DFT results

YScRhIr (F-43m), 193Ir Mössbauer spectrum | r2SCAN | isomer shift at Ir nuclei with respect to a metallic Ir absorber: 1.64 mm/s | quadrupole splitting ΔE_Q of Ir: 0.00 mm/s
Bi3(TeO6)(BO3) (P63), (10-10) surface, ending in half a plane of O over half a plane of O and O, from the bulk band edges | HSE06 | surface ionization potential (IP): 6.56 eV
TlTe3 (Im-3m) | r²SCAN+rVV10, from the Fermi surface | ⟨ħω_p⟩: 7.23 eV
NaClF6 (R-3) | PET-MAD-S 1.6+D3(BJ) (machine-learned potential) (remark: without LO-TO splitting) | highest-frequency Γ mode without LO–TO splitting: 570 cm^-1
ZrTiNb2 (P4mm, no. 99) | r2SCAN (remark: metallic, and in good metals electrons carry most of the heat) | Pugh's ratio B/G: 4.07 | speed of longitudinal sound waves: 4.77 km/s | shear sound velocity: 2.05 km/s | Debye sound velocity v_D: 2.32 km/s | Debye temperature θ_D: 258 K | lower limit of lattice thermal conductivity: 0.69 W/(m·K)
W3MoB4 (Imm2, no. 44) | r2SCAN | C11: 592 GPa | C12: 231 GPa | C13: 229 GPa | C22: 597 GPa | C23: 229 GPa | C33: 606 GPa
EuMoON2 (P1, no. 1) | r2SCAN | magnetization M: 1.35 Bohr magnetons per atom
CoIrSi (Pnma) | r²SCAN+SOC | magnetization due to electron spin: 0.44 T